formula, symmetry, functional, ε_1 at 633 nm, imaginary relative permittivity (2nk) at 633 nm
Sc2Zn5Ga, Cmcm, r2SCAN, -6.8, 15
full-Heusler Ru2CrAl, -, r2SCAN, 15, 44
Hf2PdCu, P4/mmm, r2SCAN, -7.3, 12
Rh2Zn5, Pbam, r2SCAN, 2.5, 17
YRu2As2, I4/mmm, r2SCAN, 6.8, 16
Mg4NiIn, Immm, r2SCAN, -21, 26
Pd5Au2Al, I4/mmm, r2SCAN, -11, 21
MgAu6Ga, P4/mmm, r2SCAN, -8.9, 10
Co3Pt, Pmmm, r2SCAN, -10, 24
Eu2Pt3Si5, Ibam, r2SCAN, -0.16, 13
Mg8NiGa2, C2/m, r2SCAN, -18, 34
Y5Sb4Te, Immm, r²SCAN+rVV10, 11, 9.7